Compound  Symmetry  Case  Functional  Spin splitting of the conduction band edge (G0W0 on r2SCAN+U with SOC) [eV]
NiPd$_3$O$_6$ (nickel palladium oxide)  Pbam, No. 55  start: r²SCAN+U  G0W0 from r2SCAN+U with spin-orbit coupling  0.00